Calculated properties

Task: estimate the PBEsol result for ZrGe2 (space group Cmcm).
Answer: unit cell volume (Z = 4) 212.7 Å³ and volume per atom 17.73 Å³

Task: estimate the SevenNet-0 (machine-learned potential) result for Nb3Co4Al5 (space group Pm).
Answer: unit cell volume (12 atoms) 169.9 Å³ and volume per atom 14.16 Å³